Compound  Symmetry  Case  Theory  Remark  Result
WCo<sub>3</sub>  I4/mmm  (1 0 0) surface plane, 3.6 Å film  PBEsol+DMFT  -  largest persistent d-electron local moment in the paramagnet 0.648 μ_B; largest instantaneous d-shell magnetic moment 1.553 μ_B; QP mass enhancement 1.906
Hf5VC2N4  P3m1  neutral N vacancy (site 3 of 4), 48-atom cell  PBEsol+DMFT  -  largest persistent d-electron local moment in the paramagnet 0.434 μ_B; largest instantaneous d-shell magnetic moment 1.852 μ_B
wolframite NiWO<sub>4</sub>  -  at 6 GPa  PBEsol+DMFT  -  largest persistent d-electron local moment in the paramagnet 1.815 μ_B; largest instantaneous d-shell magnetic moment 1.871 μ_B
Mo2Al3  I4/mmm  -  PBEsol+DMFT  -  largest persistent d-electron local moment in the paramagnet 0.101 μ_B; largest instantaneous d-shell magnetic moment 1.742 μ_B; QP mass enhancement 1.106
Fe<sub>7</sub>Ni<sub>3</sub>  C2/m  +1% uniaxial strain along [001]  PBEsol+DMFT  -  largest persistent d-electron local moment in the paramagnet 1.648 μ_B; largest instantaneous d-shell magnetic moment 2.306 μ_B; QP mass enhancement 3.522
YRuSi  P4/nmm  (1 0 0) surface plane, 6.2 Å film  PBEsol+DMFT  -  largest persistent d-electron local moment in the paramagnet 0.091 μ_B; largest instantaneous d-shell magnetic moment 1.446 μ_B; QP mass enhancement 1.065
Ni<sub>11</sub>AsSi<sub>4</sub>  P4/mmm  middle pair  PBEsol+DMFT  -  largest persistent d-electron local moment in the paramagnet 0.096 μ_B; largest instantaneous d-shell magnetic moment 1.002 μ_B
V<sub>2</sub>CrRh<sub>5</sub>  Amm2  Amm2 order with 100% unlike pairs  PBEsol+DMFT  not the ground state  largest persistent d-electron local moment in the paramagnet 2.316 μ_B; largest instantaneous d-shell magnetic moment 2.943 μ_B
MnRhCl<sub>6</sub>  C2  -  PBEsol+DMFT  -  largest persistent d-electron local moment in the paramagnet 4.062 μ_B; largest instantaneous d-shell magnetic moment 4.146 μ_B
MoPt  P4/mmm  -  PBEsol+DMFT  -  largest persistent d-electron local moment in the paramagnet 0.130 μ_B; largest instantaneous d-shell magnetic moment 1.770 μ_B; QP mass enhancement 1.110
delafossite CuAlO<sub>2</sub>  R-3m  +1% uniaxial strain along [1-100]  PBEsol+DMFT  -  largest persistent d-electron local moment in the paramagnet 0.007 μ_B; largest instantaneous d-shell magnetic moment 0.364 μ_B
Ni<sub>4</sub>N  Pm-3m  -  PBEsol+DMFT  -  largest persistent d-electron local moment in the paramagnet 0.796 μ_B; largest instantaneous d-shell magnetic moment 1.070 μ_B
Mg2HfZrCo2Ga2  P-4m2  on the lattice of Mg2HfZrRh2Ga2  PBEsol+DMFT  -  largest persistent d-electron local moment in the paramagnet 0.873 μ_B; largest instantaneous d-shell magnetic moment 1.595 μ_B; QP mass enhancement 2.431
HfMn<sub>2</sub>P<sub>2</sub>  -  (100)-oriented film, about 8 Å thick (on the ordered crystal's own axes), with Re for the outermost Mn  PBEsol+DMFT  -  largest persistent d-electron local moment in the paramagnet 0.227 μ_B; largest instantaneous d-shell magnetic moment 1.822 μ_B; QP mass enhancement 1.127
Fe<sub>6</sub>PdNi<sub>5</sub>  Cmmm  (0 1 0) surface plane, 10.6 Å film  PBEsol+DMFT  -  largest persistent d-electron local moment in the paramagnet 2.745 μ_B; largest instantaneous d-shell magnetic moment 2.887 μ_B
Co<sub>2</sub>FeGa  P4/mmm  -  PBEsol+DMFT  -  largest persistent d-electron local moment in the paramagnet 2.502 μ_B; largest instantaneous d-shell magnetic moment 2.723 μ_B
Co<sub>4</sub>Ni  Immm  -0.8% biaxial strain in the (100) plane  PBEsol+DMFT  -  largest persistent d-electron local moment in the paramagnet 0.864 μ_B; largest instantaneous d-shell magnetic moment 1.638 μ_B; QP mass enhancement 2.295
Fe<sub>3</sub>Mn<sub>2</sub>Ni  C2/m  at 9 GPa  PBEsol+DMFT  -  largest persistent d-electron local moment in the paramagnet 0.595 μ_B; largest instantaneous d-shell magnetic moment 2.027 μ_B; QP mass enhancement 1.586
NbB<sub>3</sub>  R-3m  -  PBEsol+DMFT  -  largest persistent d-electron local moment in the paramagnet 0.000 μ_B; largest instantaneous d-shell magnetic moment 1.680 μ_B; QP mass enhancement 1.059
Rh<sub>3</sub>CoGa<sub>4</sub>  P4/mmm  (1 1 0) surface plane, 4.2 Å film  PBEsol+DMFT  -  largest persistent d-electron local moment in the paramagnet 1.150 μ_B; largest instantaneous d-shell magnetic moment 1.669 μ_B; QP mass enhancement 2.756
TiRh<sub>4</sub>Zn<sub>2</sub>Mg  P4/mmm  -  PBEsol+DMFT  -  largest persistent d-electron local moment in the paramagnet 0.071 μ_B; largest instantaneous d-shell magnetic moment 1.535 μ_B; QP mass enhancement 1.116
Al2VO5  Cmcm  (001) surface, 9.6 Å film  PBEsol+DMFT  -  largest persistent d-electron local moment in the paramagnet 1.008 μ_B; largest instantaneous d-shell magnetic moment 1.585 μ_B
Ti<sub>3</sub>Al<sub>2</sub>  R-3m  neutral missing Ti atom (v<sub>Ti</sub>) (next to 6 Al and 8 Ti), 35-atom cell  PBEsol+DMFT  -  largest persistent d-electron local moment in the paramagnet 0.491 μ_B; largest instantaneous d-shell magnetic moment 1.710 μ_B
CoPd<sub>5</sub>  R32  at 6 GPa  PBEsol+DMFT  -  largest persistent d-electron local moment in the paramagnet 1.904 μ_B; largest instantaneous d-shell magnetic moment 2.037 μ_B
Zr<sub>3</sub>NbCN<sub>3</sub>  Amm2  -  PBEsol+DMFT  -  largest persistent d-electron local moment in the paramagnet 0.117 μ_B; largest instantaneous d-shell magnetic moment 1.624 μ_B; QP mass enhancement 1.052
CoTe  P6<sub>3</sub>/mmc  -  PBEsol+DMFT  -  largest persistent d-electron local moment in the paramagnet 0.324 μ_B; largest instantaneous d-shell magnetic moment 1.402 μ_B; QP mass enhancement 1.631
Mo2ZnC  R-3m  -  PBEsol+DMFT  -  largest persistent d-electron local moment in the paramagnet 0.120 μ_B; largest instantaneous d-shell magnetic moment 1.756 μ_B; QP mass enhancement 1.115
NbZrCN  R3m  -  PBEsol+DMFT  -  largest persistent d-electron local moment in the paramagnet 0.046 μ_B; largest instantaneous d-shell magnetic moment 1.642 μ_B; QP mass enhancement 1.060
B2 RhAl  -  +1% biaxial strain in the (111) plane  PBEsol+DMFT  -  largest persistent d-electron local moment in the paramagnet 0.036 μ_B; largest instantaneous d-shell magnetic moment 1.123 μ_B; QP mass enhancement 1.072
Ti<sub>2</sub>NbMn<sub>3</sub>  P4/mmm  -  PBEsol+DMFT  -  largest persistent d-electron local moment in the paramagnet 1.183 μ_B; largest instantaneous d-shell magnetic moment 2.322 μ_B
YMn2Ga2C  P4/mmm  ε = -3% along [100], all other strain components zero  PBEsol+DMFT  -  largest persistent d-electron local moment in the paramagnet 1.351 μ_B; largest instantaneous d-shell magnetic moment 2.320 μ_B; QP mass enhancement 2.599
IrNiPd4  No. 38  -  PBEsol+DMFT  -  largest persistent d-electron local moment in the paramagnet 0.803 μ_B; largest instantaneous d-shell magnetic moment 1.037 μ_B